DFT results

[r2SCAN + SOC] AgNbRb2S4 [Fddd], electrons: Seebeck coefficient at 300 K and a carrier concentration of 1e+18 cm⁻³ = -713 μV/K, Seebeck coefficient at 300 K and a carrier concentration of 1e+19 cm⁻³ = -515 μV/K, Seebeck coefficient at 300 K and a carrier concentration of 1e+20 cm⁻³ = -317 μV/K, Seebeck coefficient at 300 K and a carrier concentration of 1e+21 cm⁻³ = -121 μV/K
[HSE06 + SOC] double perovskite LiO6ReSr2 [I4/m], electrons: Seebeck coefficient at 300 K and a carrier concentration of 1e+18 cm⁻³ = -600 μV/K, Seebeck coefficient at 300 K and a carrier concentration of 1e+19 cm⁻³ = -403 μV/K, Seebeck coefficient at 300 K and a carrier concentration of 1e+20 cm⁻³ = -215 μV/K, Seebeck coefficient at 300 K and a carrier concentration of 1e+21 cm⁻³ = -82 μV/K
[HSE06 + SOC] B20 AlPt [P213], electrons: Seebeck coefficient at 300 K and a carrier concentration of 1e+18 cm⁻³ = 17 μV/K, Seebeck coefficient at 300 K and a carrier concentration of 1e+19 cm⁻³ = 17 μV/K, Seebeck coefficient at 300 K and a carrier concentration of 1e+20 cm⁻³ = 15 μV/K, Seebeck coefficient at 300 K and a carrier concentration of 1e+21 cm⁻³ = 1 μV/K
[HSE06 + SOC] orthorhombic Ru2Si3, holes: Seebeck coefficient at 300 K and a carrier concentration of 1e+18 cm⁻³ = 340 μV/K, Seebeck coefficient at 300 K and a carrier concentration of 1e+19 cm⁻³ = 158 μV/K, Seebeck coefficient at 300 K and a carrier concentration of 1e+20 cm⁻³ = 46 μV/K
[r2SCAN + SOC] Mg2HgZn2Se5 [I-4m2], electrons: Seebeck coefficient at 300 K and a carrier concentration of 1e+18 cm⁻³ = -259 μV/K, Seebeck coefficient at 300 K and a carrier concentration of 1e+19 cm⁻³ = -98 μV/K, Seebeck coefficient at 300 K and a carrier concentration of 1e+20 cm⁻³ = -25 μV/K
[r2SCAN + SOC] CaSb2O4 [C2/m], electrons: Seebeck coefficient at 300 K and a carrier concentration of 1e+18 cm⁻³ = -581 μV/K, Seebeck coefficient at 300 K and a carrier concentration of 1e+19 cm⁻³ = -384 μV/K, Seebeck coefficient at 300 K and a carrier concentration of 1e+20 cm⁻³ = -195 μV/K, Seebeck coefficient at 300 K and a carrier concentration of 1e+21 cm⁻³ = -71 μV/K
[r2SCAN + SOC] C2H6KN4O4P [Fdd2], electrons (remark: The electrons are so heavy that they may hop rather than move in bands, which the calculation assumes): Seebeck coefficient at 300 K and a carrier concentration of 1e+18 cm⁻³ = -785 μV/K, Seebeck coefficient at 300 K and a carrier concentration of 1e+19 cm⁻³ = -587 μV/K, Seebeck coefficient at 300 K and a carrier concentration of 1e+20 cm⁻³ = -388 μV/K, Seebeck coefficient at 300 K and a carrier concentration of 1e+21 cm⁻³ = -189 μV/K
[HSE06 + SOC] Li2CaSiO4 [I-42m], holes: Seebeck coefficient at 300 K and a carrier concentration of 1e+18 cm⁻³ = 622 μV/K, Seebeck coefficient at 300 K and a carrier concentration of 1e+19 cm⁻³ = 425 μV/K, Seebeck coefficient at 300 K and a carrier concentration of 1e+20 cm⁻³ = 238 μV/K, Seebeck coefficient at 300 K and a carrier concentration of 1e+21 cm⁻³ = 121 μV/K
[r2SCAN + SOC] F6OZn4 [P42/nmc], holes: Seebeck coefficient at 300 K and a carrier concentration of 1e+18 cm⁻³ = 761 μV/K, Seebeck coefficient at 300 K and a carrier concentration of 1e+19 cm⁻³ = 563 μV/K, Seebeck coefficient at 300 K and a carrier concentration of 1e+20 cm⁻³ = 366 μV/K, Seebeck coefficient at 300 K and a carrier concentration of 1e+21 cm⁻³ = 184 μV/K
[r2SCAN + SOC] Cs2F6Si [Fm-3m], holes (remark: The holes are so heavy that they may hop rather than move in bands, which the calculation assumes): Seebeck coefficient at 300 K and a carrier concentration of 1e+18 cm⁻³ = 889 μV/K, Seebeck coefficient at 300 K and a carrier concentration of 1e+19 cm⁻³ = 691 μV/K, Seebeck coefficient at 300 K and a carrier concentration of 1e+20 cm⁻³ = 492 μV/K, Seebeck coefficient at 300 K and a carrier concentration of 1e+21 cm⁻³ = 292 μV/K
[r2SCAN + SOC] IrPTe [P213], holes (remark: The undoped crystal's own electrons and holes change the coefficient by 10 μV/K or more up to 10¹⁸ per cm³ at 900 K, and the second set's often at heavier doping and lower temperature too. Those values hang on the gap, and on giving electrons and holes the same relaxation time. r2SCAN usually makes a gap too narrow. HSE06 gives these bands a gap of 1.45 eV): Seebeck coefficient at 300 K and a carrier concentration of 1e+18 cm⁻³ = 528 μV/K, Seebeck coefficient at 300 K and a carrier concentration of 1e+19 cm⁻³ = 332 μV/K, Seebeck coefficient at 300 K and a carrier concentration of 1e+20 cm⁻³ = 155 μV/K, Seebeck coefficient at 300 K and a carrier concentration of 1e+21 cm⁻³ = 50 μV/K
[HSE06 + SOC] P2Sr2Zn [Cmc21], holes: Seebeck coefficient at 300 K and a carrier concentration of 1e+18 cm⁻³ = 422 μV/K, Seebeck coefficient at 300 K and a carrier concentration of 1e+19 cm⁻³ = 232 μV/K, Seebeck coefficient at 300 K and a carrier concentration of 1e+20 cm⁻³ = 93 μV/K, Seebeck coefficient at 300 K and a carrier concentration of 1e+21 cm⁻³ = 43 μV/K
[HSE06 + SOC] InS2Sc [R3m], electrons: Seebeck coefficient at 300 K and a carrier concentration of 1e+18 cm⁻³ = -535 μV/K, Seebeck coefficient at 300 K and a carrier concentration of 1e+19 cm⁻³ = -338 μV/K, Seebeck coefficient at 300 K and a carrier concentration of 1e+20 cm⁻³ = -160 μV/K, Seebeck coefficient at 300 K and a carrier concentration of 1e+21 cm⁻³ = -74 μV/K
[HSE06 + SOC] MgTiRhAl [F-43m], holes: Seebeck coefficient at 300 K and a carrier concentration of 1e+18 cm⁻³ = 742 μV/K, Seebeck coefficient at 300 K and a carrier concentration of 1e+19 cm⁻³ = 544 μV/K, Seebeck coefficient at 300 K and a carrier concentration of 1e+20 cm⁻³ = 348 μV/K, Seebeck coefficient at 300 K and a carrier concentration of 1e+21 cm⁻³ = 169 μV/K
[r2SCAN + SOC] Al2O7Si2 [C2/m], electrons: Seebeck coefficient at 300 K and a carrier concentration of 1e+18 cm⁻³ = -384 μV/K, Seebeck coefficient at 300 K and a carrier concentration of 1e+19 cm⁻³ = -195 μV/K, Seebeck coefficient at 300 K and a carrier concentration of 1e+20 cm⁻³ = -59 μV/K
[HSE06 + SOC] Cs2Pd3S4 [Fmmm], electrons: Seebeck coefficient at 300 K and a carrier concentration of 1e+18 cm⁻³ = -654 μV/K, Seebeck coefficient at 300 K and a carrier concentration of 1e+19 cm⁻³ = -457 μV/K, Seebeck coefficient at 300 K and a carrier concentration of 1e+20 cm⁻³ = -267 μV/K, Seebeck coefficient at 300 K and a carrier concentration of 1e+21 cm⁻³ = -97 μV/K